Q: What does DFT (PBEsol) give for SnWO5 (Amm2) (lattice parameters set to IrWO5 values)?
A: The min. optical phonon freq. at Γ (imag. as negative) is -137.8 cm⁻¹.

Q: What does r²SCAN+D3(BJ) give for β-TeO2 (Pbca)?
A: The conduction-band effective mass is 0.52 m_0.